DFT results

At the PET-OMat-S (machine-learned potential) level, CrF₆Li₂ (space group P4₂/mnm, no. 136) shows a unit cell volume (18 atoms) of 195.0 Å³.
At the PET-OMAD-S (machine-learned potential) level, InK₂ (space group P6/mmm, no. 191) shows a unit-cell volume (Z = 1) of 114.9 Å³ and a volume per atom of 38.30 Å³.
According to r2SCAN+rVV10, AlIn₂P₃ (space group I4̄m2, no. 119) has a volume of the conventional unit cell of 283.7 Å³ and a number of atoms in the cell of 12.
According to SevenNet-0 (machine-learned potential), AgBaSn (space group P2₁3, no. 198) has a cell volume V of 410.5 Å³ and a number of atoms in the cell of 12.
At the r2SCAN meta-GGA level, BaSrZnN2 (space group I4mm) shows a unit cell volume of 208.5 Å³, a number of atoms in the cell of 10 and a volume per atom of 20.85 Å³.
At the r2SCAN meta-GGA level, O₅Pb₂U (space group P2/m, no. 10) shows a cell volume (Z = 2) of 260.5 Å³.
According to r2SCAN meta-GGA, CoH₅Mg₂ (space group I4mm, no. 107) has a conventional cell volume (16 atoms) of 128.0 Å³.
According to r2SCAN meta-GGA, AgZn2GaSe4 (space group I-42m) has a cell volume V (16 atoms) of 380.2 Å³.
According to r2SCAN+rVV10, Cl₂CsCu (space group R3̄m, no. 166) has a unit cell volume (hexagonal axes, 12 atoms) of 369.2 Å³.
According to SevenNet-l3i5+D3(BJ) (machine-learned potential), CdI2-type Cl₂Mg has a unit cell volume of 64.95 Å³ and a number of atoms in the cell of 3.
According to MACE-MPA-0 (machine-learned potential), Ba₂N (space group R3̄m, no. 166) has a cell volume V (hexagonal axes) of 322.9 Å³ and a number of formula units Z of 3.
At the r2SCAN+U level, CrRu2O6 (space group P42/mnm) shows a cell volume V of 186.3 Å³, a number of atoms in the cell of 18 and a volume per atom of 10.35 Å³.
According to PET-OMAD-S (machine-learned potential), BaN₂Zr (space group P4/nmm, no. 129) has a unit cell volume of 142.8 Å³, a number of atoms in the cell of 8 and a volume per atom of 17.85 Å³.
At the r2SCAN meta-GGA level, BiCu₂Sc₂ (space group P4/mbm, no. 127) shows a volume of the unit cell of 189.3 Å³ and a number of formula units Z of 2.
At the r2SCAN+rVV10 level, C₂H₄F₂O₆Pb₂S₂ (space group C2/c, no. 15) shows a conventional cell volume of 855.4 Å³ and a number of atoms in the cell of 72.
At the r2SCAN meta-GGA level, BaLa2O4 (space group P63/mmc) shows a unit cell volume of 249.1 Å³ and a number of atoms in the cell of 14.
According to r2SCAN meta-GGA, Ge₅Ru₃Y₂ (space group Ibam, no. 72) has a unit cell volume of 701.2 Å³ and a number of atoms in the cell of 40.
At the GGA-PBEsol level, BFe₆Ge₂ (space group P6̄2m, no. 189) shows a unit-cell volume of 98.99 Å³ and a number of formula units Z of 1.
At the GFN1-xTB (tight binding) level, Co₆PdPtSi₈ (space group R3, no. 146) shows a volume of the conventional unit cell (hexagonal axes, 48 atoms) of 596.0 Å³.
At the r2SCAN+rVV10 level, CuSeCN (space group P63mc) shows a volume of the unit cell (Z = 2) of 153.3 Å³.
At the MACE-MPA-0 (machine-learned potential) level, HgSSeZn (space group P3m1, no. 156) shows a unit cell volume of 100.4 Å³ and a number of formula units Z of 1.
According to SevenNet-0 (machine-learned potential), MgZn3Si4O12 (space group C2) has a unit cell volume (40 atoms) of 576.8 Å³ and a volume per atom of 14.42 Å³.
According to r2SCAN+U, CoF₄Sn (space group C2/c, no. 15) has a volume of the conventional unit cell (24 atoms) of 322.6 Å³ and a volume per atom of 13.44 Å³.
At the HSE06+D3 level, Cl₆FeHf (space group P3̄1c, no. 163) shows a unit cell volume (16 atoms) of 392.6 Å³.